Calculated properties

* Pt3NiB2 (Pm, #6): DFT (r2SCAN) reflectance (450 nm) 44 %, reflectance (550 nm) 46 %, reflectance (633 nm) 46 %, reflectance (650 nm) 47 %
* Cu8Sc3Ca (P3m1, #156): DFT (r2SCAN) reflectance (450 nm) 49 %, reflectance (550 nm) 53 %, reflectance (633 nm) 61 %, reflectance (650 nm) 62 %
* LiSc2MgHg4 (R-3m): DFT (r2SCAN) reflectance (450 nm) 54 %, reflectance (550 nm) 43 %, reflectance (633 nm) 48 %, reflectance (650 nm) 50 %
* YCa3B24 (Cmmm, #65): DFT (r2SCAN) reflectance (450 nm) 31 %, reflectance (550 nm) 25 %, reflectance (633 nm) 21 %, reflectance (650 nm) 20 %
* BiAlSe2 (R-3m): r²SCAN+rVV10 reflectance (450 nm) 39 %, reflectance (550 nm) 41 %, reflectance (633 nm) 27 %, reflectance (650 nm) 26 %
* In3AgPd2Mg3 (P-62m, #189): DFT (r2SCAN) reflectance (450 nm) 63 %, reflectance (550 nm) 59 %, reflectance (633 nm) 69 %, reflectance (650 nm) 72 %
* Al4RhSc5 (P4/mmm, #123): DFT (r2SCAN) reflectance (450 nm) 51 %, reflectance (550 nm) 59 %, reflectance (633 nm) 60 %, reflectance (650 nm) 60 %
* Al4AgRhY2 (Amm2, #38): DFT (r2SCAN) reflectance (450 nm) 48 %, reflectance (550 nm) 52 %, reflectance (633 nm) 56 %, reflectance (650 nm) 58 %
* Zr3Ru3Ge2B (P-62m): DFT (r2SCAN) reflectance (450 nm) 50 %, reflectance (550 nm) 56 %, reflectance (633 nm) 56 %, reflectance (650 nm) 55 %
* ScMnCo4 (F-43m): DFT (r2SCAN) reflectance (450 nm) 57 %, reflectance (550 nm) 57 %, reflectance (633 nm) 63 %, reflectance (650 nm) 64 %
* V6GeAs (Pm-3): DFT (r2SCAN) reflectance (450 nm) 60 %, reflectance (550 nm) 61 %, reflectance (633 nm) 61 %, reflectance (650 nm) 60 %
* Ag6YGe2 (P4/mmm, #123): DFT (r2SCAN) reflectance (450 nm) 47 %, reflectance (550 nm) 61 %, reflectance (633 nm) 65 %, reflectance (650 nm) 65 %
* Zn2Cu3Y (Cmmm, #65): DFT (r2SCAN) reflectance (450 nm) 44 %, reflectance (550 nm) 70 %, reflectance (633 nm) 79 %, reflectance (650 nm) 79 %
* RhZrY (Pmmn, #59): DFT (r2SCAN) reflectance (450 nm) 49 %, reflectance (550 nm) 49 %, reflectance (633 nm) 59 %, reflectance (650 nm) 59 %
* Zn3Co3Mn2 (Pmmm, #47): DFT (r2SCAN) reflectance (450 nm) 53 %, reflectance (550 nm) 57 %, reflectance (633 nm) 60 %, reflectance (650 nm) 61 %
* PtCo3 (Pmmn, #59): DFT (r2SCAN) reflectance (450 nm) 68 %, reflectance (550 nm) 69 %, reflectance (633 nm) 69 %, reflectance (650 nm) 68 %
* Au2Mg3Sr (P6/mmm, #191): DFT (r2SCAN) reflectance (450 nm) 73 %, reflectance (550 nm) 80 %, reflectance (633 nm) 80 %, reflectance (650 nm) 80 %
* Zr6CoAu2 (P-62m): DFT (r2SCAN) reflectance (450 nm) 53 %, reflectance (550 nm) 56 %, reflectance (633 nm) 60 %, reflectance (650 nm) 60 %
* PtCu2Ga2 (C2/m): DFT (r2SCAN) reflectance (450 nm) 58 %, reflectance (550 nm) 58 %, reflectance (633 nm) 62 %, reflectance (650 nm) 63 %
* CuSr2Ge3 (Fmmm, #69): DFT (r2SCAN) reflectance (450 nm) 46 %, reflectance (550 nm) 43 %, reflectance (633 nm) 42 %, reflectance (650 nm) 42 %
* SnLa6As2Se3 (C2/m, #12): r²SCAN+rVV10 reflectance (450 nm) 31 %, reflectance (550 nm) 27 %, reflectance (633 nm) 25 %, reflectance (650 nm) 25 %
* SrCu2GaAl2 (Cmcm): DFT (r2SCAN) reflectance (450 nm) 59 %, reflectance (550 nm) 60 %, reflectance (633 nm) 58 %, reflectance (650 nm) 57 %
* SnFe3Ti2 (P63/mmc, #194): DFT (r2SCAN) reflectance (450 nm) 53 %, reflectance (550 nm) 54 %, reflectance (633 nm) 58 %, reflectance (650 nm) 58 %
* Zn9Pd2Ca (I41/amd, #141): DFT (r2SCAN) reflectance (450 nm) 57 %, reflectance (550 nm) 72 %, reflectance (633 nm) 75 %, reflectance (650 nm) 75 %
* Zn3Cu5 (P4/mmm, #123): DFT (r2SCAN) reflectance (450 nm) 44 %, reflectance (550 nm) 90 %, reflectance (633 nm) 96 %, reflectance (650 nm) 96 %
* RuYB4 (Pbam, #55): DFT (r2SCAN) reflectance (450 nm) 43 %, reflectance (550 nm) 43 %, reflectance (633 nm) 43 %, reflectance (650 nm) 43 %
* Sr3Pd4Si4 (Immm): DFT (r2SCAN) reflectance (450 nm) 45 %, reflectance (550 nm) 57 %, reflectance (633 nm) 57 %, reflectance (650 nm) 57 %
* PtZrMg2 (Cmcm, #63): DFT (r2SCAN) reflectance (450 nm) 48 %, reflectance (550 nm) 47 %, reflectance (633 nm) 52 %, reflectance (650 nm) 54 %
* Al4Ga3Ca2Ge (P-4m2, #115): DFT (r2SCAN) reflectance (450 nm) 62 %, reflectance (550 nm) 59 %, reflectance (633 nm) 56 %, reflectance (650 nm) 56 %
* Cd7Sc (Cmcm, #63): DFT (r2SCAN) reflectance (450 nm) 67 %, reflectance (550 nm) 64 %, reflectance (633 nm) 66 %, reflectance (650 nm) 67 %
* RuWVNb (F-43m, #216): DFT (r2SCAN) reflectance (450 nm) 63 %, reflectance (550 nm) 60 %, reflectance (633 nm) 63 %, reflectance (650 nm) 65 %
* RuLiAs (P4/nmm, #129): DFT (r2SCAN) reflectance (450 nm) 50 %, reflectance (550 nm) 51 %, reflectance (633 nm) 46 %, reflectance (650 nm) 45 %